First-principles data

With Boltzmann equation in PBEsol, we obtain for scandium tantalate (I-4m2) (temperature: 300) a mean lattice thermal conductivity at 300 K by the Boltzmann equation in PBEsol of 11.57 W/(m K).
Calculations on InK2Li3O4 (P-1) (temperature: 300) with Boltzmann equation in PBEsol yield a mean lattice thermal conductivity at 300 K by the Boltzmann equation in PBEsol of 1.33 W/(m K), a lattice thermal conductivity in its worst direction at 300 K by the Boltzmann equation in PBEsol of 0.94 W/(m K), a ratio of the best direction's lattice thermal conductivity to the worst's at 300 K by the Boltzmann equation in PBEsol of 1.75, a mean width of the phonons, as a share of their frequency, at 300 K by the Boltzmann equation in PBEsol of 5.9 % and a share of the lattice thermal conductivity that is tunnelling between modes at 300 K by the Boltzmann equation in PBEsol of 34 %.